MACE-MPA-0 (machine-learned potential) run on KLu2NbO6 (R3) finished: volume of the conventional unit cell (hexagonal axes) = 430.8 Å³, number of formula units Z = 3
PET-OMat-S+D3(BJ) (machine-learned potential) run on Al2SbBi (I-42d, tetragonal) finished: conventional cell volume = 489.5 Å³, number of atoms in the cell = 16